r2SCAN+rVV10 with HSE06 band edges run on orthorhombic Si2N2O(110)/SiC(110) [F-43m] stack finished: valence offset (film less substrate) = -1.24 eV, conduction offset (film less substrate) = 3.19 eV
r2SCAN+rVV10 with HSE06 band edges run on cubic BeSe(110)/hexagonal AlN(11-20) stack finished: valence offset (film less substrate) = 1.86 eV, conduction offset (film less substrate) = -0.449 eV
r2SCAN+rVV10 with HSE06 band edges run on I4/mmm CaO2(001) on P21/m PbTi3O7(001) finished: valence offset (film less substrate) = -0.30 eV, conduction offset (film less substrate) = 1.52 eV
r2SCAN+rVV10 with HSE06 band edges run on monoclinic Ga2O3(100)/aragonite-type NdBO3(011) stack (remark: 4f levels left out) finished: valence offset (film less substrate) = -0.94 eV, conduction offset (film less substrate) = -3.20 eV
r2SCAN+rVV10 run on tetragonal CdSnP2(101)/tetragonal ZnGeAs2(101) stack, fit 3 (remark: not checked against measurements) finished: valence offset (film less substrate) = -0.38 eV, conduction offset (film less substrate) = -0.15 eV
r2SCAN+rVV10 with HSE06 band edges run on cubic InP(100)/loellingite FeAs2(101) stack finished: valence offset (film less substrate) = -0.444 eV, conduction offset (film less substrate) = -0.386 eV
r2SCAN+rVV10 with HSE06 band edges run on Fm-3m KI(110) on F-43m LiAlGe(110) finished: valence offset (film less substrate) = -2.78 eV, conduction offset (film less substrate) = 1.60 eV
r2SCAN+rVV10 with HSE06 band edges run on monoclinic CuNbO3(110)/cubic BaS(100) stack finished: valence offset (film less substrate) = 0.33 eV, conduction offset (film less substrate) = -0.50 eV
r2SCAN+rVV10 with HSE06 band edges run on Ibam SiSe2(010) on I-42d AgAlSe2(101) finished: valence offset (film less substrate) = -0.631 eV, conduction offset (film less substrate) = -0.287 eV
r2SCAN+rVV10 with HSE06 band edges run on SiC(110) [F-43m]/rhombohedral B6P(10-11) stack finished: valence offset (film less substrate) = 0.0970 eV, conduction offset (film less substrate) = -0.882 eV
r2SCAN+rVV10 with HSE06 band edges run on orthorhombic Rb2Se3(110)/orthorhombic La3TaO7(110) stack finished: valence offset (film less substrate) = 0.808 eV, conduction offset (film less substrate) = -2.58 eV
r2SCAN+rVV10 with HSE06 band edges run on Pnma K2SO4(001) on Fd-3m Si(110) finished: valence offset (film less substrate) = -4.07 eV, conduction offset (film less substrate) = 2.40 eV
r2SCAN+rVV10 with HSE06 band edges run on orthorhombic AlTaO4(001)/orthorhombic GeSe(100) stack finished: valence offset (film less substrate) = -3.98 eV, conduction offset (film less substrate) = -0.328 eV
r2SCAN+rVV10 with dielectric-dependent hybrid r2SCAN band edges run on I-42d ZnSiAs2(101) on I-42d CuInS2(101), fit 2 (remark: this method missed its lab check) finished: valence offset (film less substrate) = 0.36 eV, conduction offset (film less substrate) = 0.97 eV
r2SCAN+rVV10 with HSE06 band edges run on monoclinic Y2GeO5(10-1)/tetragonal HgCdTe2(001) [zincblende (100)] stack finished: valence offset (film less substrate) = -2.47 eV, conduction offset (film less substrate) = 2.96 eV
r2SCAN+rVV10 with HSE06 band edges run on orthorhombic Ag2SeO4(011)/cubic BaSnO3(110) stack finished: valence offset (film less substrate) = 0.216 eV, conduction offset (film less substrate) = -0.334 eV
r2SCAN+rVV10 with HSE06 band edges run on tetragonal AlInP2(100) [zincblende (110)]/SiO2(100) [I-42d] stack finished: valence offset (film less substrate) = 3.82 eV, conduction offset (film less substrate) = -1.82 eV
r2SCAN+rVV10 with HSE06 band edges run on rhombohedral BiAlO3(11-20)/monoclinic Cu2GeSe3(010) stack finished: valence offset (film less substrate) = -2.95 eV
r2SCAN+rVV10 with HSE06 band edges run on P42/mnm SnO2(100) on Pmc21 ScAlN2(010) [wurtzite (10-10)] finished: valence offset (film less substrate) = -1.47 eV, conduction offset (film less substrate) = -2.83 eV
r2SCAN+rVV10 with HSE06 band edges run on trigonal TiS2(0001)/α-B6O(0001) stack, fit 2 finished: valence offset (film less substrate) = 2.36 eV, conduction offset (film less substrate) = 0.175 eV
r2SCAN+rVV10 with HSE06 band edges run on rhombohedral Bi2GeTe4(0001)/fluorite CaF2(111) stack finished: valence offset (film less substrate) = 4.57 eV
r2SCAN+rVV10 with HSE06 band edges run on P4/mbm KAlF4(001) on I-42d CuBS2(101) finished: valence offset (film less substrate) = -4.12 eV, conduction offset (film less substrate) = 2.85 eV
r2SCAN+rVV10 run on chalcopyrite CuInTe2(110)/chalcopyrite AgGaTe2(110) stack (remark: not checked against measurements) finished: valence offset (film less substrate) = 0.27 eV, conduction offset (film less substrate) = -0.05 eV
r2SCAN+rVV10 with HSE06 band edges run on orthorhombic CaSc2O4(001)/tetragonal Ca4As2O(001) stack, fit 2 finished: valence offset (film less substrate) = -3.80 eV, conduction offset (film less substrate) = -0.463 eV